DFT results

compound & symmetry & method & interband ε2 (0.5 eV) & interband ε2 (0.75 eV) & interband ε2 (1 eV) & interband ε2 (1.25 eV) & interband ε2 (1.5 eV) & interband ε2 (2 eV) \\
\hline
Mg$_4$ZnSn & R$\bar{3}$m, No. 166 & r2SCAN & 65 & 32 & 16 & 10 & 7.3 & 5.9 \\
Pt$_2$TeS$_6$ & P$\bar{3}$1m, No. 162 & r2SCAN+rVV10 & 0.43 & 7.6 & 8.6 & 5.9 & 7.1 & 9.3 \\
Pd5Bi6 & Immm & r2SCAN & 100 & 56 & 34 & 28 & 26 & 16 \\
La$_2$Mg$_3$Ga$_2$ & C2/m, No. 12 & r2SCAN & 57 & 41 & 32 & 28 & 27 & 24 \\